First-principles data

With r2SCAN, we obtain for amorphous B69Na21Al10 oxide (remark: a learned potential made the glass) a static dielectric constant of 5.111.
With r2SCAN, we obtain for Pd$_5$AuP$_2$ [Immm] a unscreened plasma energy of free electrons of 4.09 eV, a least unscreened plasma energy over polarisations of 3.95 eV, a lowest plasmon of 16.34 eV, a plasmonic quality −ε1/ε2 at 633 nm of 0.55, a sunlight absorbed by an opaque piece of 39 % and a daylight through a 10 nm film of 34 %.
Calculations on the point defect P$_{\mathrm{Al}}$ in AlN (aluminium nitride) with HSE06 yield a transition level above valence band (+2/0) of 4.03 eV, a transition level below conduction band (+2/0) of 1.57 eV, a transition level above valence band (0/-2) of 4.75 eV, a transition level below conduction band (0/-2) of 0.85 eV, a transition level above valence band (-2/-4) of 5.57 eV and a transition level below conduction band (-2/-4) of 0.03 eV.
With r2SCAN, we obtain for CuNi$_2$S$_4$ [Cmmm] a plasma frequency of 1.59 eV, a rms Fermi velocity of 2.36 ×10⁵ m/s, a resistivity times mean free path of 48.8 ×10⁻¹⁶ Ω m², a lowest plasma frequency of 1.33 eV, a highest plasma frequency of 1.85 eV and a resistivity times mean free path along best axis of 37.8 ×10⁻¹⁶ Ω m².
Calculations on Ce$_2$MnO$_2$Te$_2$ [C2/m] with r2SCAN yield an energy above hull of 44 meV/atom, a cohesive energy of 5.48 eV/atom, a density of 6.62 g/cm³ and a formation energy with spin-orbit coupling of -2.418 eV/atom.
With r2SCAN, we obtain for ScRuCuIn [Pmmm] a field gradient Vzz (In) of -13.0 ×10²¹ V/m², a field gradient's asymmetry (In) of 0.38, a quadrupole coupling size (In) of 243 MHz and a highest NQR line (In) of 40.0 MHz.
With r2SCAN, we obtain for Co$_4$IrAl$_5$ [P4/mmm] (remark: doubtful: the cells may be in different spin or electronic states, so their differences needn't come from the stated change) a density of states within about 0.2 eV of the Fermi level of 0.278 states/eV per atom.
Calculations on PtCuAu$_2$ [P4/mmm] with r2SCAN yield a plasma frequency of 6.89 eV, a rms Fermi velocity of 7.63 ×10⁵ m/s, a resistivity times mean free path of 8.99 ×10⁻¹⁶ Ω m², a lowest plasma frequency of 6.80 eV, a highest plasma frequency of 6.94 eV and a resistivity times mean free path along best axis of 8.60 ×10⁻¹⁶ Ω m².
In the lab, Ca3Ti2O7 (Cmc21) shows a static permittivity of 46 (ceramic, microwave frequency). With r2SCAN, we obtain for Ca$_3$Ti$_2$O$_7$ [Pbcn] a static dielectric constant of 50.8.
Calculations on FrBa$_2$Ni$_2$F$_9$ [R3m] with r2SCAN+U yield an energy above hull of 30 meV/atom, a density of 6.09 g/cm³ and a formation energy with spin-orbit coupling of -3.196 eV/atom.
Calculations on YFe$_2$Ge$_2$ [I4/mmm] with PBEsol+DMFT yield a largest lasting moment of a d shell in the paramagnet of 0.615 μB, a largest instantaneous moment of a d shell of 1.834 μB and a mass enhancement of the quasiparticles of 1.673.
With r2SCAN, we obtain for Ba$_2$Ag$_{12}$In$_7$ [P$\bar{6}$] a plasma frequency of 3.67 eV, a rms Fermi velocity of 6.34 ×10⁵ m/s, a resistivity times mean free path of 23.9 ×10⁻¹⁶ Ω m², a lowest plasma frequency of 2.99 eV, a highest plasma frequency of 4.74 eV and a resistivity times mean free path along best axis of 14.2 ×10⁻¹⁶ Ω m².
Calculations on BaSn$_2$O$_3$ [Imma] with HSE06 with spin–orbit coupling yield a undoped carriers of each sign (600 K) of 2.6e+14 per cm³ and a undoped carriers of each sign (900 K) of 3.1e+16 per cm³.
Calculations on Ba2NiPt4Sn3 [P-4m2] with r2SCAN yield a volume of 23.2 Å³/atom.
Calculations on Cs$_7$Au$_5$H$_2$ [Immm] with r2SCAN yield an electrons per atom (filled shells, Cs 5p) of 6.0, a band centre from the Fermi level (filled shells, Cs 5p) of -10.96 eV, an electrons per atom (filled shells, Au 5d) of 9.9, a band centre from the Fermi level (filled shells, Au 5d) of -4.30 eV, an electrons per atom (filled shells, H 1s) of 1.4 and a band centre from the Fermi level (filled shells, H 1s) of -5.94 eV.
Calculations on NiTeO3 [Pnma] with r2SCAN+U+rVV10 yield a shear modulus of 70 GPa and a Young's modulus of 177 GPa.